When La6SnAs4 in Cmcm, #63 is calculated with r2SCAN+rVV10, the states at the Fermi level per eV per atom of its element (La 5d) is 0.46, the states at the Fermi level per eV per atom of its element (La 4f) is 0.038, the states at the Fermi level per eV per atom of its element (Sn 5s) is 0.003, the states at the Fermi level per eV per atom of its element (Sn 5p) is 0.22, the states at the Fermi level per eV per atom of its element (As 4s) is 0.002 and the states at the Fermi level per eV per atom of its element (As 4p) is 0.047.
When Zr3Rh2Cu in P4/mmm, #123 is calculated with r2SCAN, the states at the Fermi level per eV per atom of its element (Zr 4d) is 0.90, the states at the Fermi level per eV per atom of its element (Rh 4d) is 0.49 and the states at the Fermi level per eV per atom of its element (Cu 3d) is 0.22.
When Y3Mg2Pd4 in C2/m, #12 is calculated with r2SCAN, the states at the Fermi level per eV per atom of its element (Y 4d) is 0.76 and the states at the Fermi level per eV per atom of its element (Pd 4d) is 0.11.
When EuCo2Ga3 in Cmcm is calculated with r2SCAN, the states at the Fermi level per eV per atom of its element (Eu 5d) is 0.45, the states at the Fermi level per eV per atom of its element (Eu 4f) is 0.69, the states at the Fermi level per eV per atom of its element (Co 3d) is 0.82, the states at the Fermi level per eV per atom of its element (Ga 4s) is 0.024 and the states at the Fermi level per eV per atom of its element (Ga 4p) is 0.27.
We ran r2SCAN on LaPdAl in Pnma and found that its states at the Fermi level per eV per atom of its element (La 5d) is 0.43, its states at the Fermi level per eV per atom of its element (La 4f) is 0.052, its states at the Fermi level per eV per atom of its element (Pd 4d) is 0.078 and its states at the Fermi level per eV per atom of its element (Al 3p) is 0.23.
When Mg8Au2In3 in Cmmm is calculated with r2SCAN, the states at the Fermi level per eV per atom of its element (Au 5d) is 0.024, the states at the Fermi level per eV per atom of its element (In 5s) is 0.088 and the states at the Fermi level per eV per atom of its element (In 5p) is 0.54.
We ran r2SCAN on Zr5Al2Sn in I4/mcm, #140 and found that its states at the Fermi level per eV per atom of its element (Zr 4d) is 0.98, its states at the Fermi level per eV per atom of its element (Al 3p) is 0.22, its states at the Fermi level per eV per atom of its element (Sn 5s) is 0.008 and its states at the Fermi level per eV per atom of its element (Sn 5p) is 0.12.
We ran r2SCAN on Sr2Cu15Zn2 in R-3m, #166 and found that its states at the Fermi level per eV per atom of its element (Sr 4d) is 0.43, its states at the Fermi level per eV per atom of its element (Cu 3d) is 0.092 and its states at the Fermi level per eV per atom of its element (Zn 3d) is 0.006.
When Zr2PdSb3 in P-4m2, #115 is calculated with r2SCAN, the states at the Fermi level per eV per atom of its element (Zr 4d) is 0.64, the states at the Fermi level per eV per atom of its element (Pd 4d) is 0.28, the states at the Fermi level per eV per atom of its element (Sb 5s) is 0.012 and the states at the Fermi level per eV per atom of its element (Sb 5p) is 0.30.
We ran r2SCAN on CaPdAl2 in Pnma, #62 and found that its states at the Fermi level per eV per atom of its element (Ca 3d) is 0.31, its states at the Fermi level per eV per atom of its element (Pd 4d) is 0.12 and its states at the Fermi level per eV per atom of its element (Al 3p) is 0.31.
When Y2InGe in P21/m, #11 is calculated with r2SCAN, the states at the Fermi level per eV per atom of its element (Y 4d) is 0.96, the states at the Fermi level per eV per atom of its element (In 5s) is 0.010, the states at the Fermi level per eV per atom of its element (In 5p) is 0.32, the states at the Fermi level per eV per atom of its element (Ge 4s) is 0.010 and the states at the Fermi level per eV per atom of its element (Ge 4p) is 0.17.
We ran r2SCAN on MnPdAuZn in I-4m2 and found that its states at the Fermi level per eV per atom of its element (Mn 3d) is 0.45, its states at the Fermi level per eV per atom of its element (Pd 4d) is 0.23, its states at the Fermi level per eV per atom of its element (Au 5d) is 0.090 and its states at the Fermi level per eV per atom of its element (Zn 3d) is 0.007.